{"formula": "Sr2ZnCdO2Te2", "sg": "Cm", "xc": "PBEsol", "unit-cell volume [Å³]": 389.1, "number of formula units Z": 2, "volume per atom [Å³]": 24.32}
{"formula": "Nb₃Sr₂Li₂O₁₀", "sg": "#139", "xc": "r2SCAN", "unit cell volume (Z = 2) [Å³]": 414.8, "volume per atom [Å³]": 12.20}
{"formula": "NbSn₃OF₁₁", "sg": "#1", "xc": "r2SCAN", "unit cell volume [Å³]": 257.6, "number of atoms in the cell": 16}
{"formula": "WZrC", "sg": "#156", "xc": "PBE", "unit cell volume (Z = 1) [Å³]": 43.51}